First-principles data

Compound	Symmetry	Functional	Result
Bi₂ZrO₅	Pnma	r2SCAN	mean Bader charge (Bi) 1.92 e; mean Bader charge (Zr) 2.67 e; mean Bader charge (O) -1.30 e
Ti₂MoS₄	C2/m	r2SCAN	mean Bader charge (Ti) 1.61 e; mean Bader charge (Mo) 1.28 e; mean Bader charge (S) -1.13 e
LaCu₂In₅	Immm	r2SCAN	mean Bader charge (La) 1.47 e; mean Bader charge (Cu) -0.50 e; mean Bader charge (In) -0.09 e
La₂RuIr₃Ga₄	P4̄m2	r2SCAN	mean Bader charge (La) 1.64 e; mean Bader charge (Ru) -0.68 e; mean Bader charge (Ir) -1.38 e; mean Bader charge (Ga) 0.38 e
Cd(IO₃)F	P2₁2₁2₁	r2SCAN	mean Bader charge (Cd) 1.46 e; mean Bader charge (I) 2.75 e; mean Bader charge (O) -1.14 e; mean Bader charge (F) -0.78 e
ZrIBr₂	Ama2	r2SCAN+rVV10	mean Bader charge (Zr) 1.79 e; mean Bader charge (I) -0.53 e; mean Bader charge (Br) -0.63 e
Sc6Co2Al	Immm	r2SCAN	mean Bader charge (Sc) 1.18 e; mean Bader charge (Co) -2.42 e; mean Bader charge (Al) -2.27 e
MnRuIrSn	F4̄3m	r2SCAN	mean Bader charge (Mn) 0.90 e; mean Bader charge (Ru) -0.54 e; mean Bader charge (Ir) -1.17 e; mean Bader charge (Sn) 0.81 e
C14H16N2NiO6	P21/c	r2SCAN+rVV10	mean Bader charge (N) -1.33 e; mean Bader charge (H) 0.22 e; mean Bader charge (Ni) 1.34 e; mean Bader charge (C) 0.38 e; mean Bader charge (O) -1.27 e
Ti₅MoNi₄	P4/mmm	r2SCAN	mean Bader charge (Ti) 1.26 e; mean Bader charge (Mo) -1.15 e; mean Bader charge (Ni) -1.29 e
ScMgRh	I4mm	r2SCAN	mean Bader charge (Sc) 1.39 e; mean Bader charge (Mg) 1.29 e; mean Bader charge (Rh) -2.68 e
Na₃AsBr₆	P2₁/c	r2SCAN+rVV10	mean Bader charge (Na) 0.88 e; mean Bader charge (As) 1.09 e; mean Bader charge (Br) -0.62 e
Rb₂NaIn₃Br₆	C2/m	r2SCAN+rVV10	mean Bader charge (Rb) 0.83 e; mean Bader charge (Na) 0.88 e; mean Bader charge (In) 0.71 e; mean Bader charge (Br) -0.78 e
SrMg₂Pd₃	P6/mmm	r2SCAN	mean Bader charge (Sr) 1.37 e; mean Bader charge (Mg) 1.48 e; mean Bader charge (Pd) -1.45 e
BaNiHfS3	Cmcm	r2SCAN	mean Bader charge (Ba) 1.43 e; mean Bader charge (Ni) 0.24 e; mean Bader charge (Hf) 2.12 e; mean Bader charge (S) -1.27 e
Na₂CdSe₂	P3m1	r2SCAN+rVV10	mean Bader charge (Na) 0.84 e; mean Bader charge (Cd) 0.72 e; mean Bader charge (Se) -1.20 e
LaIrF7	P21/c	r2SCAN	mean Bader charge (La) 2.43 e; mean Bader charge (Ir) 2.23 e; mean Bader charge (F) -0.67 e
Hf₅Co₆Al	Immm	r2SCAN	mean Bader charge (Hf) 1.41 e; mean Bader charge (Co) -1.34 e; mean Bader charge (Al) 0.98 e
CeSn3	Pm-3m	r2SCAN	mean Bader charge (Ce) 1.31 e; mean Bader charge (Sn) -0.44 e
CsRbGeCl₄	I4mm	r2SCAN+rVV10	mean Bader charge (Cs) 0.87 e; mean Bader charge (Rb) 0.88 e; mean Bader charge (Ge) 1.17 e; mean Bader charge (Cl) -0.73 e
BaSrMg2Bi4	I4mm	r2SCAN+rVV10	mean Bader charge (Ba) 1.27 e; mean Bader charge (Sr) 1.40 e; mean Bader charge (Mg) 1.50 e; mean Bader charge (Bi) -1.42 e
Sr₂ZnGa₄Ge₃	P4̄m2	r2SCAN	mean Bader charge (Sr) 1.40 e; mean Bader charge (Zn) -0.27 e; mean Bader charge (Ga) -0.10 e; mean Bader charge (Ge) -0.71 e
Ti₂WRh₉	P4/mmm	r2SCAN	mean Bader charge (Ti) 1.56 e; mean Bader charge (W) 1.15 e; mean Bader charge (Rh) -0.47 e
Sc₂GaN	R3̄m	r2SCAN	mean Bader charge (Sc) 1.63 e; mean Bader charge (Ga) -1.28 e; mean Bader charge (N) -1.97 e
V₃OF₁₁	P2₁	r2SCAN+U+rVV10	mean Bader charge (V) 2.46 e; mean Bader charge (O) -0.80 e; mean Bader charge (F) -0.60 e
MgMn₂Sb₄O₁₂	P1	r2SCAN+U	mean Bader charge (Mg) 1.76 e; mean Bader charge (Mn) 1.57 e; mean Bader charge (Sb) 2.75 e; mean Bader charge (O) -1.32 e
RbAg₂HfF₈	C2/m	r2SCAN	mean Bader charge (Rb) 0.93 e; mean Bader charge (Ag) 1.05 e; mean Bader charge (Hf) 2.91 e; mean Bader charge (F) -0.74 e
FeCo4Ga	C2/m	r2SCAN	mean Bader charge (Fe) 0.29 e; mean Bader charge (Co) -0.11 e; mean Bader charge (Ga) 0.16 e
CaPd₄Si₃	P4/mmm	r2SCAN	mean Bader charge (Ca) 1.42 e; mean Bader charge (Pd) -0.61 e; mean Bader charge (Si) 0.34 e
Lu2S3	Pnma	r2SCAN	mean Bader charge (Lu) 1.98 e; mean Bader charge (S) -1.32 e
Li₂Ba₂UO₆	R3̄m	r2SCAN	mean Bader charge (Li) 0.88 e; mean Bader charge (Ba) 1.60 e; mean Bader charge (U) 2.92 e; mean Bader charge (O) -1.31 e
CaYCuTe₃	P2₁/m	r2SCAN+rVV10	mean Bader charge (Ca) 1.48 e; mean Bader charge (Y) 1.85 e; mean Bader charge (Cu) 0.13 e; mean Bader charge (Te) -1.15 e